PBE predicts that orthorhombic PTaO₄ in #65 has a unit-cell volume of 118.1 Å³ and a number of atoms in the cell of 12.

HSE06 predicts that monoclinic HfLiCs₃O₄ in #11 has a unit-cell volume of 472.5 Å³ and a number of atoms in the cell of 18.

LAK gives rock-salt KH a unit-cell volume (8 atoms) of 176.1 Å³.

r2SCAN+U+rVV10 predicts that cubic Ti₂O₃ in #199 has a unit-cell volume of 876.0 Å³ and a number of formula units Z of 16.

BEEF-vdW gives tetragonal WTaGeSi₃ in #99 a unit-cell volume of 87.46 Å³ and a number of atoms in the cell of 6.

r2SCAN+rVV10 predicts that monoclinic CrLiCl₃ in #9 has a unit-cell volume of 394.0 Å³, a number of atoms in the cell of 20 and a volume per atom of 19.70 Å³.

PET-OMat-S (machine-learned potential) gives FeNi9Zn2 in P4/mmm a unit-cell volume of 134.6 Å³ and a number of formula units Z of 1.

r2SCAN gives orthorhombic TiCa₂Se₄ in #61 a unit-cell volume (28 atoms) of 716.8 Å³.

MACE-MPA-0+D3(BJ) (machine-learned potential) gives LiI in P63mc a unit-cell volume of 123.5 Å³ and a number of atoms in the cell of 4.

CHGNet 0.3.0+D3(BJ) (machine-learned potential) predicts that triclinic tetrathiafulvalene (C₆H₄S₄) has a unit-cell volume of 811.7 Å³ and a number of atoms in the cell of 56.

PBEsol gives cubic Hg₃CdTe₄ in #215 a unit-cell volume of 277.7 Å³ and a number of formula units Z of 1.

r2SCAN predicts that monoclinic AlInS₂ in #15 has a unit-cell volume of 396.8 Å³ and a number of formula units Z of 4.